First-principles data

Within r2SCAN, SrCo4As12 (space group Im-3) is found to have a states at the Fermi level per eV per atom of its element (Sr 4d) of 0.13, a states at the Fermi level per eV per atom of its element (Co 3d) of 0.55, a states at the Fermi level per eV per atom of its element (As 4s) of 0.061 and a states at the Fermi level per eV per atom of its element (As 4p) of 0.19.